Computed values

crystal & symmetry & method & remark & result \\
\hline
cubic Y2O3 & Ia-3 & B3LYP & - & unit-cell volume (80 atoms) 1217 Å³; volume per atom 15.21 Å³ \\
CdAg$_4$Sr & P$\bar{6}$m2 & GGA-PBEsol & - & cell volume V (6 atoms) 128.9 Å³ \\
ZrTaTe$_4$ & P2/m & rVV10 & - & unit cell volume 177.3 Å³; number of atoms in the cell 6 \\
SrBaNH & P6$_3$mc & GGA-PBEsol & - & volume of the unit cell (8 atoms) 172.3 Å³ \\
ilmenite-type SnMgO$_3$ & - & r²SCAN+rVV10 & - & unit-cell volume (hexagonal axes) 336.0 Å³; number of atoms in the cell 30; volume per atom 11.20 Å³ \\
HfSc$_2$N$_2$ & Immm & r²SCAN & - & unit cell volume (Z = 2) 139.4 Å³; volume per atom 13.94 Å³ \\
Ga$_2$InAs$_3$ & P6$_3$mc & GGA-PBE & - & unit cell volume 308.6 Å³; number of atoms in the cell 12 \\
MgCaBaTe$_3$ & Cmcm & r²SCAN+rVV10 & - & cell volume V 818.9 Å³; number of atoms in the cell 24 \\
AlCoAg$_2$ & P3m1 & GGA-PBEsol & - & cell volume (4 atoms) 58.29 Å³ \\
C15 CaAl2 & Fd-3m & HSE & - & cell volume V (24 atoms) 515.3 Å³ \\
Ti$_5$O$_8$ & P1 & HSE & - & cell volume V (13 atoms) 140.4 Å³ \\
GaInMn$_2$ & P4/mmm & HSE & doubtful & volume of the unit cell 73.22 Å³; number of atoms in the cell 4 \\
In$_4$NSb$_3$ & Pmm2 & SevenNet-l3i5 (machine-learned potential) & - & conventional cell volume 244.6 Å³; number of formula units Z 1 \\
PdNiCa$_2$ & Immm & r²SCAN+rVV10 & - & cell volume (Z = 2) 162.2 Å³ \\
Au$_5$Sr & F$\bar{4}$3m & vdW-DF3-opt1 & - & unit cell volume 483.6 Å³; number of formula units Z 4 \\
Al$_2$Cd$_3$SiO$_8$ & Cm & SevenNet-0 (machine-learned potential) & - & unit-cell volume (28 atoms) 325.3 Å³ \\